DFT results

Within r²SCAN, Ta incorporated on the W sublattice next to a W monovacancy (Ta_W–V_W) in 2H-tungsten diselenide (P63/mmc) (remark: at or just beyond a band edge in HSE06) is found to have a (+/0) thermodynamic transition level above the valence band edge of -0.22 eV.

A Si monovacancy (V_Si) in 24R-silicon carbide (site 3a: 0 0 0.71) was studied in HSE, where its (2+/+) thermodynamic transition level above the valence band edge equals 1.39 eV, its (2+/+) thermodynamic transition level below the conduction band edge equals 1.22 eV, its (−/2−) thermodynamic transition level above the valence band edge equals 2.51 eV and its (−/2−) thermodynamic transition level below the conduction band edge equals 0.10 eV.

Within r²SCAN with HSE06 band edges, Li incorporated on the Mg sublattice (Li_Mg) in orthorhombic Mg2GeSiN4 (Pmn21) (remark: further charges may be stable) is found to have a (0/−) thermodynamic transition level above the valence band edge of 1.13 eV and a (0/−) thermodynamic transition level below the conduction band edge of 2.84 eV.

N on S's site in Cu2CdSiSe3S (Cm) was studied in r²SCAN with HSE06 band edges, where its (0/−) thermodynamic transition level above the valence band edge equals 0.09 eV and its (0/−) thermodynamic transition level below the conduction band edge equals 1.58 eV.